Computed values

compound & space group & case & theory & redness (a*) & b* color value (+ yellow, − blue) & CIELAB chroma & solar absorptance of a flat surface [%] & visible light transmission (VLT) at 10 nm film thickness [%] & energy width of the hyperbolic regime [eV] \\
\hline
Ba$_{3}$Ca$_{12}$Nb$_{16}$O$_{48}$Rb & Fm$\bar{3}$, No. 202 & wavelength: 633, thickness: 10 & r2SCAN meta-GGA & 70 & 25 & 74 & 41 & 98 & 0.00 \\